Compound  Symmetry  System  Method  Magnetization M [μB/atom]
CsK2CeI6  R3  -  r²SCAN+U  0.10
IrFeSrO₆  P312, no. 149  -  r²SCAN+U  0.00
D019 GaFe₃  -  -0.8% [0001] uniaxial strain  r²SCAN+SOC  1.79
Ni₂Ba₃SeO₉  R3m, no. 160  -  r²SCAN+U  0.00